DFT results

Task: estimate the r²SCAN result for Al5As4Sb in I-4 (+2.25% uniaxial strain along [001]).
Answer: electron effective mass 0.33 mₑ

Task: estimate the r2SCAN with HSE06 band edges result for N on O's site in KBePO4 in Pna21 (site 4a at 0.25 0.04 0.23).
Answer: emission linewidth at room temperature for electron capture by the 0 charge state 0.92 eV

Task: estimate the r2SCAN+rVV10 with HSE06 band edges result for a silver vacancy defect in K₃Ag₃As₂ in R-3m, #166 (optimal growth conditions for forming the defect).
Answer: defect formation energy at the valence band maximum (q = +2) 0.95 eV, defect formation energy at the valence band maximum (q = +1) 0.68 eV, defect formation energy at the valence band maximum (q = 0) 1.16 eV and defect formation energy at the valence band maximum (q = -1) 1.94 eV

Task: estimate the HSE06 result for Rb₂O in P4₂/mnm, #136.
Answer: calculated minimum direct band gap 1.494 eV

Q: What does r²SCAN give for SrGeS₂ in R-3m, #166?
A: The frequency of the lowest Γ-point optical mode (negative values denote imaginary frequencies) is -74.64 cm-1.

Q: What does r2SCAN+rVV10 give for a vertical WTeSe/PbFI heterostructure of monolayers?
A: The binding energy E_b is 12.87 meV/Å^2, the vdW gap width is 3.669 Å and the interfacial dipole shift is 0.101 eV.

Task: estimate the r²SCAN result for Er₈CoGa₃ in P6₃mc, #186.
Answer: absolute value of eQV_zz/h at the gallium nucleus 14.5 MHz and highest-frequency Ga NQR line 7.70 MHz

Q: What does r2SCAN+rVV10 give for melt-quenched amorphous La₀.₅₅Zr₀.₃₇Y₀.₀₈O₀.₈₆N₀.₅₅ (remark: a learned potential made the glass)?
A: The mass density ρ_m is 5.833 g/cm³, the tensile modulus is 95.433 GPa, the avg. CN of cations is 5.811, the average bond length is 2.358 Å and the energy of formation ΔE_f is -2.826 eV per atom.

Q: What does r2SCAN+rVV10 give for BaRh₂Bi₂ in Fddd, #70?
A: The electric field gradient V_zz at Bi is 51.9 ×10²¹ V/m², the EFG asymmetry parameter η at the Bi site is 0.16, the absolute value of eQV_zz/h at the bismuth nucleus is 529 MHz and the highest-frequency Bi NQR line is 88.0 MHz.

Task: estimate the MACE-MPA-0 (machine-learned potential) result for PbZrSe₃ in Amm2, #38.
Answer: enthalpy of formation -0.84 eV per atom

Q: What does HISS give for a (010)-oriented surface of BaMg₅Pt₂ in Immm, #71 (thickness t = 12.2 Å)?
A: The calculated electronic band gap is 0.00 eV.

Q: What does r²SCAN give for pyrochlore Gd₂Ru₂O₇?
A: The electron DOS effective mass is 1.2 mₑ, the effective conduction band density of states (300 K) is 3.4e+19 cm^-3, the energy of the next same-spin conduction band above the lowest conduction band is 0.25 eV, the hole mass is 2.3 mₑ, the valence band DOS mass is 2.1 mₑ and the valence band effective density of states N_v at room temperature is 7.5e+19 cm^-3.

Q: What does r2SCAN+rVV10 give for BaSr₂Eu₂Cl₁₀ in I4/mmm, #139?
A: The splitting between the top valence band and the next same-spin band is 0.00 eV.

As measured, CaO2 (tetragonal, I4/mmm) has a refractive index of 1.895 (at 589 nm).
Q: What does r2SCAN shifted to the HSE06 gap give for CaO₂ in C2/c, #15?
A: The refractive index n (λ → ∞) is 1.75, the ε_inf is 3.05, the refractive index at 589 nm is 1.76, the long-wavelength refractive-index anisotropy is 0.189, the birefringence Δn at 589 nm is 0.199 and the ν_d is 55.

Task: estimate the GW (G0W0 from r2SCAN) result for NaNbO(SeO₃)₂ in Cmc2₁, #36.
Answer: calculated electronic band gap 4.88 eV

Q: What does r²SCAN give for Pd₇Au₃Zn₂ in Fmmm, #69?
A: The R at λ = 450 nm is 53 %, the R at λ = 550 nm is 58 %, the R at λ = 633 nm is 62 % and the R at λ = 650 nm is 62 %.

Q: What does r²SCAN give for YPaGe₂O₈ in I-4m2, #119?
A: The electric field gradient V_zz at Y is 5.69 ×10²¹ V/m², the EFG asymmetry parameter η at the Y site is 0.00, the electric field gradient V_zz at Pa is -1.17 ×10²¹ V/m² and the EFG asymmetry parameter η at the Pa site is 0.00.

Task: estimate the r²SCAN result for Zr2MnIr2CuAl2 in P-4m2 (remark: metallic, and in good metals electrons carry most of the heat).
Answer: K/G 3.56, v_l 4.84 km s⁻¹, speed of sound (transverse waves) 2.19 km s⁻¹, Debye sound velocity v_D 2.47 km s⁻¹, Debye temperature 293 K and lower limit of lattice thermal conductivity 0.82 W/m·K

Task: estimate the r2SCAN with HSE06 band edges result for dysprosium at the cadmium position in Cd₃SiO₅ in P4/nmm, #129 (Wyckoff position 4d (0, 0, 0)) (remark: further charges may be stable; 4f levels left out).
Answer: donor level (0/1+) above E_v 2.50 eV and donor ionization energy (0/1+) 0.02 eV

Q: What does r²SCAN give for a (001)-oriented surface of Mg₄ZnIn₅ in P-1, #2 (thickness t = 13.5 Å)?
A: The mean nearest-neighbor separation is 2.993 Å, the film thickness measured between the outermost atomic centers is 11.97 Å and the shortest nearest-neighbor distance is 2.924 Å.

Q: What does r²SCAN give for Dy2Be2GeO7 in P-421m (remark: 4f levels left out)?
A: The calculated minimum direct band gap is 5.29 eV.

Q: What does PET-MAD-S 1.6+D3(BJ) (machine-learned potential) give for Ca₂AgInTe₄ in I-42m, #121?
A: The frequency of the lowest Γ-point optical mode (negative values denote imaginary frequencies) is 25.30 cm-1, the average κ_L at room temperature is 0.429 W/m·K, the basal-plane (⊥ c) lattice thermal conductivity at room temperature is 0.493 W/m·K, the lattice thermal conductivity in the c direction at room temperature is 0.303 W/m·K and the orientation-averaged phonon thermal conductivity at room temperature for isotopically pure material is 0.430 W/m·K.

Q: What does r2SCAN+rVV10 give for an Ir(111)/orthorhombic perovskite-structured CaTiO₃(100) stack?
A: The interfacial spacing d is 2.05 Å.

Task: estimate the a dielectric-dependent hybrid + spin-orbit coupling result for a Ba₀.₅Sr₀.₅HfO₃/BiInO₃ heterostructure, pseudomorphic on BaZrO₃(001) (remark: this method failed a lab check: barrier for electrons).
Answer: electron barrier from Ba₀.₅Sr₀.₅HfO₃ into BiInO₃ -1.734 eV

Q: What does optPBE-vdW give for Hf₆MnAsP in P-6, #174 (ferromagnetic configuration) (remark: doubtful: it includes the strain energy of another functional's geometry)?
A: The enthalpy of formation is -0.60 eV per atom.

Task: estimate the PET-OMAD-S (machine-learned potential) result for Sc₃AgIr₂ in P-3m1, #164.
Answer: average volume per atom 17.0 A^3/atom

Q: What does r²SCAN give for ScBe₅ in P6/mmm, #191?
A: The centroid of the Sc-projected phonon DOS is 231 cm-1 and the centroid of the Be-projected phonon DOS is 490 cm-1.

Task: estimate the r²SCAN result for Ag₇ZnGa₂Sn₂ in Cmmm, #65.
Answer: Ga 4p electron count per atom (filled states) 2.3, E_F-referenced center of mass of the occupied Ga 4p partial DOS -3.57 eV, Sn 5s electron count per atom (filled states) 1.5, E_F-referenced center of mass of the occupied Sn 5s partial DOS -7.23 eV, Sn 5p electron count per atom (filled states) 2.8 and E_F-referenced center of mass of the occupied Sn 5p partial DOS -3.44 eV

Q: What does PBE0 give for a tungsten–barium defect pair (W_Hf–Ba_Hf) in monoclinic HfO₂ (remark: the host may rearrange around Ba_Hf–W_Hf(+2); the host may rearrange around Ba_Hf(0))?
A: The binding energy (Ba_Hf[0] + W_Hf[2+] → (Ba_Hf-W_Hf)[2+], isolated defects minus complex) is -0.16 eV.

Task: estimate the r2SCAN+rVV10 result for a film of LaScO₃(001) on Ge(110), fit 2.
Answer: separation work 1.35 J/m^2, shortest film–substrate distance 1.92 Å and interface dipole (ID) -1.81 eV

Task: estimate the r2SCAN+rVV10 and HSE06 result for SrBi5O9 in P1 (remark: signs depend on the cell's orientation).
Answer: piezo constant e21 -0.42 C/m2, piezo constant e22 0.55 C/m2, piezo constant e23 -0.06 C/m2, piezo constant e24 0.54 C/m2, piezo constant e25 -0.02 C/m2 and piezo constant e26 0.08 C/m2

Task: estimate the r2SCAN + spin-orbit coupling result for conduction electrons in Ga₂SbP in P-4m2, #115 (remark: The undoped crystal's own electrons and holes change the coefficient by 10 μV/K or more up to 10¹⁸ per cm³ at 600 K and up to 10¹⁹ at 900 K, and the second set's often at heavier doping and lower temperature too. Those values hang on the gap, and on giving electrons and holes the same relaxation time. r2SCAN usually makes a gap too narrow. HSE06 gives these bands a gap of 0.68 eV).
Answer: thermopower S with 1e+18 carriers/cm³ at 900 K -182 uV/K, thermopower S with 1e+19 carriers/cm³ at 900 K -300 uV/K and thermopower S with 1e+20 carriers/cm³ at 900 K -169 uV/K